Computed values

| Formula | Symmetry | Case | Functional | Remark | Result |
|---|---|---|---|---|---|
| hexagonal MoP | - | under 4 GPa pressure | PBEsol | - | density of electronic states g(E) within roughly 0.2 eV on either side of the Fermi level 0.370 states/eV per atom; average vF 6.496 10⁵ m/s; Drude plasma energy ħω_p averaged over directions 5.648 eV; ħω_p,ab 5.342 eV; Drude ħω_p (c-axis component) 6.214 eV; orientationally averaged ρλ figure of merit 10.94 10⁻¹⁶ Ω m² |
| TaWNb2 | Fm-3m, no. 225 | constrained to the TaWMo2 lattice | PBE | - | density of electronic states g(E) within roughly 0.2 eV on either side of the Fermi level 0.907 states/eV per atom; average vF 6.937 10⁵ m/s |
| TiNbC2 | I4_1/amd, no. 141 | - | PBE | - | density of electronic states g(E) within roughly 0.2 eV on either side of the Fermi level 0.287 states/eV per atom |
| C2GeSi5 | Cm, no. 8 | - | PBE | - | density of electronic states g(E) within roughly 0.2 eV on either side of the Fermi level 0.246 states/eV per atom |
| Sn2SiC | Cm, no. 8 | constrained to the Ge2SiC lattice | LDA | doubtful | density of electronic states g(E) within roughly 0.2 eV on either side of the Fermi level 0.293 states/eV per atom |
| IrRh | P4/mmm, no. 123 | - | vdW-DF-cx | - | density of electronic states g(E) within roughly 0.2 eV on either side of the Fermi level 1.124 states/eV per atom; average vF 6.104 10⁵ m/s |
| TaS2 | - | isolated sheet, 2L, θ = 0°, S-over-hollow registry | LDA | - | density of electronic states g(E) within roughly 0.2 eV on either side of the Fermi level 0.746 states/eV per atom |
| TiMo | Pm-3m | - | LDA | - | density of electronic states g(E) within roughly 0.2 eV on either side of the Fermi level 1.603 states/eV per atom; average vF 4.440 10⁵ m/s |